First-principles data

[DFT-PBE] Mg₃In₂Te₆ (magnesium indium telluride) [C2]: unit cell volume = 794.6 Å³, number of formula units Z = 2